trigonal ZnHg2STe2 [P3m1, no. 156] was studied in Stillinger-Weber (force field), where its conventional cell volume (6 atoms) equals 172.6 Å³.
monoclinic cobalt fluoride (CoF3) [C2/m, no. 12] was studied in r2SCAN+U, where its conventional cell volume equals 356.9 Å³, its number of formula units Z equals 6 and its volume per atom equals 14.87 Å³.
luzonite-type InGa3P4 [P-43m, no. 215] was studied in PET-OMat-S+D3(BJ) (machine-learned potential), where its conventional cell volume (8 atoms) equals 171.7 Å³.
rhombohedral RbBe2BO3F2 [R32, no. 155] was studied in MACE-MPA-0 (machine-learned potential), where its conventional cell volume (hexagonal axes, Z = 3) equals 360.9 Å³.
orthorhombic NaTiW5Si12N24 [Pmm2, no. 25] was studied in r2SCAN+rVV10, where its conventional cell volume (43 atoms) equals 480.7 Å³.
monoclinic Hf2GeTiO8 [Pm, no. 6] was studied in MACE-MPA-0 (machine-learned potential), where its conventional cell volume (12 atoms) equals 138.2 Å³.
Within AM05, tetragonal intermetallic AlCd2 [I4/mmm, no. 139] is found to have a conventional cell volume (6 atoms) of 121.8 Å³ and a volume per atom of 20.30 Å³.
YHBrI [P63mc] was studied in r2SCAN+D3(BJ), where its conventional cell volume equals 195.1 Å³ and its number of formula units Z equals 2.
rhombohedral HgZn3S3Te [R3m, no. 160] was studied in PET-MAD-S 1.6 (machine-learned potential), where its conventional cell volume (hexagonal axes, 24 atoms) equals 551.6 Å³ and its volume per atom equals 22.98 Å³.
Within DFT-PBEsol, tetragonal titanium zirconium oxide (TiZr3O8) [I-42m, no. 121] is found to have a conventional cell volume of 261.8 Å³, a number of formula units Z of 2 and a volume per atom of 10.91 Å³.
Within DFT-r2SCAN, orthorhombic yttrium bismuth oxide (Y2BiO2) [Fmmm, no. 69] is found to have a conventional cell volume of 403.6 Å³, a number of atoms in the cell of 20 and a volume per atom of 20.18 Å³.
Within DFT-r2SCAN, monoclinic La8P4Se2S [C2/m, no. 12] is found to have a conventional cell volume of 878.1 Å³, a number of atoms in the cell of 30 and a volume per atom of 29.27 Å³.
Within PET-OMAD-S (machine-learned potential), monoclinic Zn2Sn2PBiSb2 [C2, no. 5] is found to have a conventional cell volume of 464.9 Å³ and a number of formula units Z of 2.
orthorhombic intermetallic Fe3Pd5 [Cmmm, no. 65] was studied in DFT-r2SCAN, where its conventional cell volume equals 225.6 Å³ and its number of formula units Z equals 2.
cubic lithium gallium aluminum oxide (LiGa2Al3O8) [P4332, no. 212] was studied in DFT-r2SCAN, where its conventional cell volume (56 atoms) equals 514.6 Å³.
orthorhombic intermetallic Ca3In2Al [Cmmm, no. 65] was studied in DFT-HSE06, where its conventional cell volume (Z = 2) equals 332.7 Å³.
Within DFT-r2SCAN, Th3Ru [Pnma] is found to have a conventional cell volume (Z = 4) of 453.6 Å³ and a volume per atom of 28.35 Å³.
Within PET-OMAD-S (machine-learned potential), orthorhombic barium copper fluoride (BaCuF4) [Cmc21, no. 36] is found to have a conventional cell volume (Z = 4) of 337.7 Å³.
Within DFT-r2SCAN, Mn2SbBi [R-3m] is found to have a conventional cell volume (hexagonal axes) of 282.2 Å³ and a number of atoms in the cell of 12.
AlSe [Pnnm] was studied in DFT-PBEsol, where its conventional cell volume equals 209.1 Å³ and its number of formula units Z equals 4.
Within r2SCAN+rVV10, monoclinic hafnium tin sulfide (HfSnS4) [P2/m, no. 10] is found to have a conventional cell volume (Z = 1) of 137.0 Å³.
LiTi2Ir3 [P4/mmm] was studied in vdW-DF3-opt2, where its conventional cell volume equals 83.70 Å³ and its number of formula units Z equals 1.
alpha-Hf was studied in revTPSS, where its conventional cell volume (2 atoms) equals 43.44 Å³ and its volume per atom equals 21.72 Å³.
Within DFT-PBEsol, triclinic barium yttrium lutetium oxide (Ba2YLuO5) [P1, no. 1] is found to have a conventional cell volume (Z = 2) of 319.4 Å³.